- tetragonal PbGeO2Te (space group I4mm, No. 107): r2SCAN+rVV10 (remark: doubtful: it relaxed to a cell whose proportions differ from the given one's by over 8%) unit cell volume 193.1 Å³, number of atoms in the cell 10
- YNi4In (space group F-43m): AM05+U unit cell volume 335.0 Å³, number of atoms in the cell 24, volume per atom 13.96 Å³
- orthorhombic Mo2NbSnS8 (space group Amm2, No. 38): HSE06+D3(BJ) unit cell volume (48 atoms) 881.8 Å³
- orthorhombic Ni2GeSi (space group Pmc2_1, No. 26): r2SCAN+rVV10 unit cell volume 99.90 Å³, number of formula units Z 2, volume per atom 12.49 Å³
- Hf2CN (space group P4/mmm): DFT (PBE) unit cell volume 48.67 Å³, number of atoms in the cell 4
- NiAsTe (space group Pmn21): HISS unit cell volume (6 atoms) 113.5 Å³
- cubic FeMn (space group Pm-3m, No. 221): DFT-LDA unit cell volume 20.61 Å³, number of atoms in the cell 2, volume per atom 10.30 Å³
- monoclinic dithallium tritelluride (Tl2Te3) (space group Cc, No. 9): SCAN unit cell volume 709.2 Å³, number of atoms in the cell 20
- orthorhombic AlSn2Se5F (space group Cmmm, No. 65): r2SCAN+rVV10 unit cell volume 483.8 Å³, number of formula units Z 2
- Mg2HgZnO4 (space group P4mm): DFT (PBE) unit cell volume 94.67 Å³, number of formula units Z 1
- monoclinic FeCr2Te4 (space group C2/m, No. 12): DFT (r2SCAN) unit cell volume (Z = 2) 342.2 Å³, volume per atom 24.44 Å³
- tetragonal Ag2SrSiS4 (space group I-42m, No. 121): DFT (r2SCAN) unit cell volume 351.4 Å³, number of formula units Z 2
- monoclinic K2Ag3Br5 (space group C2/m, No. 12): SevenNet-l3i5+D3(BJ) (machine-learned potential) unit cell volume 568.4 Å³, number of atoms in the cell 20, volume per atom 28.42 Å³
- monoclinic germanium dioxide (GeO2) (space group C2/m, No. 12): rigid-ion Morse (force field) unit cell volume (Z = 24) 1726 Å³
- hexagonal zirconia (ZrO2) (space group P6_3/mmc, No. 194): DFT (PBE) unit cell volume (Z = 6) 499.9 Å³
- hexagonal Ta5PtC4 (space group P6_3/mmc, No. 194): DFT (PBEsol) unit cell volume (Z = 2) 243.6 Å³
- hexagonal BaGe3SiO9 (space group P-6c2, No. 188): DFT (r2SCAN) unit cell volume 379.1 Å³, number of formula units Z 2
- Ba3SnRu2O9 (space group P-3m1): SevenNet-0 (machine-learned potential) unit cell volume 209.2 Å³, number of formula units Z 1
- monoclinic GeSi6C (space group Pm, No. 6): GFN1-xTB (tight binding) unit cell volume 154.3 Å³, number of formula units Z 1, volume per atom 19.29 Å³
- HfMoN2 (space group P-6m2): DFT (PBEsol) unit cell volume 42.85 Å³, number of formula units Z 1, volume per atom 10.71 Å³
- antiperovskite Sr3NSb: DFT (r2SCAN) unit cell volume 140.2 Å³, number of atoms in the cell 5
- RhO(OH) (space group Pmn21): optB86b-vdW unit cell volume (Z = 2) 66.16 Å³
- LaRh3Be (space group Pm-3m): DFT (r2SCAN) unit cell volume (5 atoms) 80.25 Å³
- tetragonal Ru4PtNi3 (space group P4/mmm, No. 123): DFT (PBE) unit cell volume (Z = 1) 104.1 Å³, volume per atom 13.02 Å³
- orthorhombic Ba4SnSbO (space group Cmcm, No. 63): r2SCAN+rVV10 unit cell volume 1018 Å³, number of formula units Z 4, volume per atom 36.34 Å³
- orthorhombic LaY2RhPd2Al3 (space group Amm2, No. 38): mBEEF unit cell volume (18 atoms) 364.1 Å³
- W5Si3-type Cr5Si3: DFT (r2SCAN) unit cell volume 388.5 Å³, number of atoms in the cell 32
- monoclinic BaWP2O8 (space group C2/m, No. 12): MACE-MPA-0 (machine-learned potential) unit cell volume (24 atoms) 360.7 Å³
- orthorhombic Al2SnO4 (space group Ama2, No. 40): DFT (r2SCAN) unit cell volume 393.4 Å³, number of atoms in the cell 28
- monoclinic Ti4Ru3Cu3 (space group Pm, No. 6): DFT (r2SCAN) unit cell volume 1095 Å³, number of formula units Z 8, volume per atom 13.69 Å³
- Ag5Sn (space group R32): HSE12s unit cell volume (hexagonal axes, Z = 3) 337.1 Å³
- tetragonal In2AlP2As (space group I-4m2, No. 119): DFT (r2SCAN) unit cell volume (12 atoms) 295.6 Å³, volume per atom 24.63 Å³